First-principles data

compound	symmetry	method	conduction-band effective mass [mₑ]
Na3Ce2YSe6	C2/m	r2SCAN+rVV10	2.20